We ran r2SCAN meta-GGA on W2V3Si3 (Ibam) and found that its absorption cross section per unit volume of a small sphere in water from 400 to 700 nm is 12 μm²/μm³ and its absorption cross section per unit volume of a small sphere in water from 700 to 1350 nm is 4.0 μm²/μm³.
When Zn4ScBa3 (P4/mmm) is calculated with r2SCAN meta-GGA, the absorption cross section per unit volume of a small sphere in water from 400 to 700 nm is 29 μm²/μm³ and the absorption cross section per unit volume of a small sphere in water from 700 to 1350 nm is 6.7 μm²/μm³.
When ordered LaMg0.5Zn1.5Au2 (P-4m2) is calculated with r2SCAN meta-GGA, the absorption cross section per unit volume of a small sphere in water from 400 to 700 nm is 28 μm²/μm³ and the absorption cross section per unit volume of a small sphere in water from 700 to 1350 nm is 4.3 μm²/μm³.